With optB86b-vdW, we obtain for Pb2SnSe3 [Imm2] a conventional cell volume (12 atoms) of 341.6 Å³.
With r2SCAN+D3(BJ), we obtain for Y2CBr2 [R-3m] a unit cell volume (hexagonal axes, 15 atoms) of 354.7 Å³.
Calculations on Pb₃HgS₄ [P4̄3m, #215] with PET-OMAD-S (machine-learned potential) yield a volume of the conventional unit cell (Z = 1) of 257.4 Å³.
Calculations on ScNbO₄ [Cmmm, #65] with PBE yield a cell volume (Z = 2) of 145.6 Å³.